Calculated properties

Within AM05, AlNiRuTi (P4mm, tetragonal) is found to have a density of states within about 0.2 eV of the Fermi energy of 0.367 states/eV per atom and a Fermi velocity averaged over the Fermi surface of 3.894 10⁵ m/s.

molybdenum phosphide (P-6m2, hexagonal) was studied in WC, where its density of states within about 0.2 eV of the Fermi energy equals 0.387 states/eV per atom and its Fermi velocity averaged over the Fermi surface equals 6.253 10⁵ m/s.

Within LDA, NbTaN (P4/nmm, tetragonal) is found to have a density of states within about 0.2 eV of the Fermi energy of 0.546 states/eV per atom.

cubic Laves phase SrPd2 (Fd-3m) was studied in LDA, where its density of states within about 0.2 eV of the Fermi energy equals 0.488 states/eV per atom.

Within GGA-PBEsol, half-Heusler SnAuLu is found to have a density of states within about 0.2 eV of the Fermi energy of 0.072 states/eV per atom, a Hill-averaged shear modulus G_H of 47.25 GPa, a Hill Young's modulus E_H of 121.8 GPa, a stiffness matrix element C11 of 147.8 GPa, a stiffness matrix element C12 of 70.66 GPa and a stiffness matrix element C44 of 54.14 GPa.

Within r²SCAN, MnBe3(1 1 1) surface (Pm-3m, cubic) (slab thickness = 5.6 Å) is found to have a density of states within about 0.2 eV of the Fermi energy of 0.491 states/eV per atom, a spin polarisation near the Fermi level of -31.06 % and a maximum atom-resolved spin moment of 2.232 Bohr magnetons.

K (Im-3m) (-1% uniaxial strain along [110]) was studied in GGA-PBE, where its density of states within about 0.2 eV of the Fermi energy equals 0.741 states/eV per atom and its Fermi velocity averaged over the Fermi surface equals 8.333 10⁵ m/s.

Within LDA, Pt2RhIr (P3m1, trigonal) is found to have a density of states within about 0.2 eV of the Fermi energy of 1.409 states/eV per atom and a Fermi velocity averaged over the Fermi surface of 3.550 10⁵ m/s.

β-brass (ZnCu) (Pm-3m, cubic) was studied in revTPSS, where its density of states within about 0.2 eV of the Fermi energy equals 0.241 states/eV per atom and its Fermi velocity averaged over the Fermi surface equals 13.60 10⁵ m/s.

Within rev-vdW-DF2, L12 Pd3Sc is found to have a density of states within about 0.2 eV of the Fermi energy of 0.686 states/eV per atom and a Fermi velocity averaged over the Fermi surface of 3.668 10⁵ m/s.

WMoGe (P3m1) was studied in GGA-PBE (remark: doubtful), where its density of states within about 0.2 eV of the Fermi energy equals 0.720 states/eV per atom.

Within PBEsol+D3(BJ), α′-Ag3In (Pm-3m) (-1.5% biaxial strain in the (001) plane, other dimensions held) (remark: doubtful) is found to have a density of states within about 0.2 eV of the Fermi energy of 0.269 states/eV per atom and a strain energy E_s of 6.503 meV/atom.